First-principles data

crystal  space group  theory  remark  result
F$_{8}$Mo$_{2}$O  #12  r²SCAN+U+rVV10  elastically unstable  stiffness coefficient c$_{44}$ -3.2 GPa; stiffness coefficient c$_{55}$ 16.8 GPa; stiffness coefficient c$_{66}$ 8.3 GPa; stiffness coefficient c$_{15}$ 7.9 GPa; stiffness coefficient c$_{25}$ 2.8 GPa; stiffness coefficient c$_{35}$ -3.3 GPa
CF$_{4}$  #15  r²SCAN+rVV10  -  stiffness coefficient c$_{46}$ -1.5 GPa
O$_{8}$Ti$_{4}$V  #1  r²SCAN+U  -  stiffness coefficient c$_{44}$ 88.6 GPa; stiffness coefficient c$_{55}$ 66.1 GPa; stiffness coefficient c$_{66}$ 77.8 GPa; stiffness coefficient c$_{14}$ -12.5 GPa; stiffness coefficient c$_{15}$ 12.0 GPa; stiffness coefficient c$_{16}$ 1.5 GPa
Cu$_{3}$Pd$_{4}$Zr$_{2}$  #12  r2SCAN  -  stiffness coefficient c$_{44}$ 84.3 GPa; stiffness coefficient c$_{55}$ 46.9 GPa; stiffness coefficient c$_{66}$ 70.1 GPa; stiffness coefficient c$_{15}$ 16.0 GPa; stiffness coefficient c$_{25}$ 4.0 GPa; stiffness coefficient c$_{35}$ -30.3 GPa
Fe$_{2}$NiPt$_{6}$  #69  r2SCAN  -  stiffness coefficient c$_{11}$ 329 GPa; stiffness coefficient c$_{12}$ 196 GPa; stiffness coefficient c$_{13}$ 204 GPa; stiffness coefficient c$_{22}$ 320 GPa; stiffness coefficient c$_{23}$ 190 GPa; stiffness coefficient c$_{33}$ 330 GPa
AgGaSSe  #9  r2SCAN  -  stiffness coefficient c$_{44}$ 23.0 GPa; stiffness coefficient c$_{55}$ 23.5 GPa; stiffness coefficient c$_{66}$ 14.0 GPa; stiffness coefficient c$_{15}$ -6.1 GPa; stiffness coefficient c$_{25}$ 1.0 GPa; stiffness coefficient c$_{35}$ -3.7 GPa
SbSe$_{2}$  #164  r²SCAN+rVV10  -  stiffness coefficient c$_{11}$ 84.7 GPa; stiffness coefficient c$_{12}$ 40.9 GPa; stiffness coefficient c$_{13}$ 14.8 GPa; stiffness coefficient c$_{33}$ 31.0 GPa; stiffness coefficient c$_{44}$ 7.1 GPa; stiffness coefficient c$_{14}$ -5.5 GPa
MgNiO$_{9}$Ti$_{3}$Zn  #143  r²SCAN+U and HSE06  -  stiffness coefficient c$_{11}$ 347 GPa; stiffness coefficient c$_{12}$ 164 GPa; stiffness coefficient c$_{13}$ 110 GPa; stiffness coefficient c$_{33}$ 282 GPa; stiffness coefficient c$_{44}$ 67.4 GPa; stiffness coefficient c$_{14}$ -14.9 GPa